{"compound": "CdZnP₄", "space_group": "P4₁", "method": "r²SCAN+rVV10", "conventional cell volume [Å³]": 508.3, "number of formula units Z": 4}
{"compound": "Mg₂Hg₃Te₃SSe", "space_group": "C222₁", "method": "PET-OMAD-S+D3(BJ) (machine-learned potential)", "conventional cell volume [Å³]": 1177, "number of atoms in the cell": 40, "volume per atom [Å³]": 29.43}